gamma-PdCl2 [P21/c] by r2SCAN+rVV10 → average on-site force constant of Pd 215 N/m, average on-site force constant of Cl 119 N/m
Mg2CoRuAs2 [Ibam] by r²SCAN → number of 4p electrons per arsenic atom in filled states 4.1, occupied As 4p band center relative to the Fermi level -4.54 eV
Mg6ZnCoO8 [P4/mmm], T/K = 300 by r2SCAN+U → a-axis lattice thermal conductivity of a single 100 nm grain 13 W/(m·K), κ_L along b in a single 100 nm grain 13 W/(m·K), grain-interior phonon thermal conductivity parallel to c at 100 nm grain size 7.1 W/(m·K)
TlUO2(HSeO3)(SeO3) [P21/c] by r2SCAN + spin-orbit coupling → valence-band spin-splitting energy 0.00 meV, linear-in-k valence-band spin-splitting parameter 0.00 eV Å, spin-orbit-induced spin splitting in the conduction band 0.00 meV, conduction-band spin-splitting coefficient α 0.00 eV Å
PbCdCoO4 [Imma] by r2SCAN+U shifted to the HSE06 gap → computed E_onset − E_g 0.56 eV, direct-transition absorption onset at α = 10 × 10⁴ cm⁻¹ 2.62 eV, optical absorption coefficient for vertical transitions at a wavelength of 589 nm 2.1 per μm, ideal solar cell efficiency η (thickness L = 0.5 μm, direct absorption) 16.4 %
tribarium silicate [I4/mcm], hole-type charge carriers by r2SCAN + spin-orbit coupling → largest ratio of power factor to scattering time at 300 K 41 ×10¹⁰ W/(m K² s), largest ratio of power factor to scattering time at 600 K 74 ×10¹⁰ W/(m K² s), largest ratio of power factor to scattering time at 900 K 91 ×10¹⁰ W/(m K² s)
Ac4Ir6O19 [I23] by r²SCAN → computed minimum vertical gap between the valence and conduction bands 0.20 eV
molybdenum hexafluoride [Im-3m], under an applied pressure of 6 GPa by HSE06+D3 → minimum optical phonon frequency ω_min at the Γ point (imaginary modes negative) -121.8 cm⁻¹
PaAsS4 [C2] by r2SCAN+rVV10 → m_e* 3.80 mₑ
Mn2FeIr9 [P4/mmm] by r²SCAN (remark: metallic, and in good metals electrons carry most of the heat) → ratio of bulk modulus to shear modulus 1.77, v_l 5.20 km/s, sound velocity v_T (shear mode) 2.95 km/s, Debye velocity 3.28 km/s, characteristic Debye temperature Θ 407 K, glass limit of κ_lat 1.1 W/(m·K)
Ru (0001) bonded to TeO2 (100) by r2SCAN+rVV10 with HSE06 band edges → Φ_Bn 2.06 eV
LiNbO3-type zinc metatitanate, (11-20) facet, top layer half a plane of O, then half a plane of O and O by r²SCAN → half the trace of the surface stress tensor (tensile positive) 3.7 N/m
NbIn [I4/mmm] by r²SCAN → mean atoms-in-molecules (AIM) charge on Nb 0.29 e, mean atoms-in-molecules (AIM) charge on In -0.29 e
NaEuAg2In4 [Amm2] by r²SCAN → saturation magnetic polarisation J_s 0.43 T, electron spin polarisation at ε_F 15 %
Co2Ni3Cu [P-3m1], (0001) facet, 6.1-Å-thick slab by r2SCAN+rVV10 → electronic DOS in a window of about ±0.2 eV centered on the Fermi energy 0.912 states/eV per atom, highest spin magnetic moment among all atomic sites 2.017 Bohr magnetons
SrMg2N2 [P-3m1], T/K = 300 by r²SCAN → median phonon MFP for thermal transport 45 nm, median group velocity v_g of the heat carriers 4.0 km/s, median lifetime of heat-carrying phonons 11 ps